We ran PET-MAD-S 1.6+D3(BJ) (machine-learned potential) on rhombohedral hafnium disulphide (HfS2) (space group No. 166) and found that its unit cell volume (hexagonal axes, Z = 3) is 204.8 Å³ and its volume per atom is 22.76 Å³.

When monoclinic CsCu2Sc3Te6 (space group No. 12) is calculated with r²SCAN+rVV10, the unit-cell volume is 697.9 Å³ and the number of formula units Z is 2.

We ran r2SCAN on monoclinic tungsten sulfoselenide (WSeS) (space group No. 8) and found that its unit-cell volume (Z = 4) is 246.5 Å³.

When rhombohedral NaLiTaNbO6 (space group No. 146) is calculated with r2SCAN, the unit cell volume (hexagonal axes) is 340.0 Å³, the number of formula units Z is 3 and the volume per atom is 11.33 Å³.

We ran r2SCAN on orthorhombic PtCoNi14 (space group No. 38) and found that its cell volume V is 350.2 Å³, its number of formula units Z is 2 and its volume per atom is 10.94 Å³.

When Ru3ZrN4 (space group C2/m) is calculated with PBEsol, the unit-cell volume (16 atoms) is 159.8 Å³ and the volume per atom is 9.987 Å³.

We ran r2SCAN on cubic Co2Pd (space group No. 227) and found that its cell volume (24 atoms) is 298.1 Å³.

When tetragonal Mg2HgIn2 (space group No. 139) is calculated with r²SCAN+rVV10, the cell volume (Z = 2) is 222.8 Å³.

When trigonal cesium antimony iodide (Cs3Sb2I9) (space group No. 164) is calculated with r²SCAN+rVV10, the cell volume V (14 atoms) is 632.0 Å³.

When tetragonal tetrapalladium sulfide (Pd4S) (space group No. 114) is calculated with PBEsol, the unit cell volume is 144.2 Å³, the number of formula units Z is 2 and the volume per atom is 14.42 Å³.

When rhombohedral Ba2Mg(BO3)2 (space group No. 166) is calculated with r2SCAN, the cell volume (hexagonal axes) is 410.8 Å³ and the number of formula units Z is 3.

We ran r2SCAN on Y3Se4 (space group I4/mmm) and found that its unit-cell volume is 374.1 Å³ and its number of atoms in the cell is 14.

We ran PBEsol on ScAgTe2O8 (space group Cmmm) and found that its cell volume (Z = 2) is 302.0 Å³.

When monoclinic Ni3GeSi2 (space group No. 11) is calculated with PET-OMat-S (machine-learned potential), the unit cell volume (12 atoms) is 145.7 Å³.

When tetragonal LuCoNiAs2 (space group No. 129) is calculated with MACE-MPA-0 (machine-learned potential), the unit cell volume (10 atoms) is 154.5 Å³.

When monoclinic Sc3PO2 (space group No. 15) is calculated with PBEsol, the cell volume V is 318.7 Å³ and the number of formula units Z is 4.

When orthorhombic AlCoAg14 (space group No. 65) is calculated with PET-OMat-S (machine-learned potential), the cell volume is 551.5 Å³ and the number of formula units Z is 2.

We ran r2SCAN on Mg3In2P4 (space group P-3m1) and found that its volume of the conventional unit cell (9 atoms) is 203.0 Å³.

When tetragonal KAlTe2 (space group No. 140) is calculated with PBE, the cell volume V is 538.7 Å³ and the number of formula units Z is 4.

When B2 MgY (space group Pm-3m) is calculated with PBEsol, the unit-cell volume is 53.12 Å³ and the number of atoms in the cell is 2.

We ran r2SCAN on Sr2CuGa3 (space group Fmmm) and found that its volume of the unit cell is 1186 Å³ and its number of atoms in the cell is 48.

When La3Pt4Al7 (space group C2/m) is calculated with r2SCAN, the unit cell volume is 550.8 Å³ and the number of formula units Z is 2.

We ran r²SCAN+rVV10 on cubic InIr4Te8 (space group No. 216) and found that its unit-cell volume (52 atoms) is 1451 Å³.

When tetragonal Ta3IrNi2 (space group No. 123) is calculated with SOGGA, the volume of the unit cell (Z = 1) is 86.48 Å³ and the volume per atom is 14.41 Å³.